GGA-PBEsol predicts that ordered NaGa0.5Al0.5O2 [I-4, #82] has a long-wavelength index of refraction (isotropic average) of 1.701 and a birefringence Δn (ne − no) of 0.028.